Computed values

Ta2MoRh [Fm-3m] by r²SCAN → g(EF) 0.81 per eV per atom
ZrNb2Sb [Cmcm] by r²SCAN → g(EF) 0.55 per eV per atom
ZrCoNiSi2 [I-4m2] by r²SCAN → g(EF) 0.36 per eV per atom
Ca4RhIr [C2/c] by r²SCAN → g(EF) 0.39 per eV per atom
Ca2MgAg5 [I4/mmm] by r²SCAN → g(EF) 0.34 per eV per atom
VTc2Se4 [P1] by r²SCAN → g(EF) 0.081 per eV per atom
Ca4Sn2N [I41/amd] by r²SCAN → g(EF) 0.49 per eV per atom
Ca2Pd4Ge3Sb [P-4m2] by r²SCAN → g(EF) 0.44 per eV per atom
Ag5Cl5F2 [C2/m] by r²SCAN → g(EF) 0.37 per eV per atom
Ni3Si [P63/mmc] by r²SCAN → g(EF) 0.49 per eV per atom
CrPd5Se [P4/mmm] by r²SCAN → g(EF) 0.81 per eV per atom
Ca2IrAl [R3m] by r2SCAN+rVV10 → g(EF) 0.59 per eV per atom
La12Ru6Bi [Im-3] by r²SCAN → g(EF) 1.03 per eV per atom
Hf2Te3 [P-1] by r2SCAN+rVV10 → g(EF) 0.47 per eV per atom
Sc2Ga3 [Fdd2] by r²SCAN → g(EF) 0.65 per eV per atom
TaCu2Zn [P4/mmm] by r²SCAN → g(EF) 0.62 per eV per atom
NdNi12B6 [Cmc21] by r²SCAN → g(EF) 0.45 per eV per atom
La8Rh2Ir3 [C2/m] by r²SCAN → g(EF) 0.61 per eV per atom
La2NiIr4As3 [P-4m2] by r²SCAN → g(EF) 0.37 per eV per atom
La2AgZn3In4 [P-4m2] by r²SCAN → g(EF) 0.34 per eV per atom
Hf2ZrZn6 [P6/mmm] by r²SCAN → g(EF) 0.61 per eV per atom
LaPd5 [Cmmm] by r²SCAN → g(EF) 0.38 per eV per atom
La2Ir [Pnma] by r²SCAN → g(EF) 0.72 per eV per atom
Sc2IrPdGa4 [Amm2] by r²SCAN → g(EF) 0.49 per eV per atom
Mn5Si3 [Cmmm] by r²SCAN → g(EF) 0.56 per eV per atom
ScMn4Ga8 [I4/mmm] by r²SCAN → g(EF) 0.46 per eV per atom
Au3ZnSb2 [I4/mmm] by r²SCAN → g(EF) 0.41 per eV per atom
Y6SnS5 [C2/m] by r²SCAN → g(EF) 0.36 per eV per atom
GaNbS2 [P-6m2] by r²SCAN → g(EF) 0.33 per eV per atom
Ba3RhSn3 [C2/m] by r²SCAN → g(EF) 0.42 per eV per atom
TbCo9Si4 [I4/mcm] by r²SCAN → g(EF) 0.34 per eV per atom
Mn3Si [Pmm2] by r²SCAN → g(EF) 0.64 per eV per atom